First-principles data

| Formula | Space group | Method | Remark | Total magnetic moment [μB/formula unit] |
|---|---|---|---|---|
| CuCo₄FeS₆ | #21 | r2SCAN meta-GGA | - | 0.00 |
| Ge2Br | P-3m1 | vdW-DF-cx | - | 0.00 |
| Li₉BN₄ | #12 | HSE06 hybrid DFT | - | 0.00 |
| Ra₂SnO₄ | #139 | HSE06 hybrid DFT | - | 0.00 |
| K₃P | #185 | HSEsol | - | 0.00 |
| MgP2TiS6 | C2 | PBE+D3(BJ) | not the ground state | 1.67 |
| Mn₂CoIn | #216 | DFT (PBEsol) | not the ground state | 7.63 |
| Co₄Ni₃Pd | #38 | r2SCAN meta-GGA | - | 10.38 |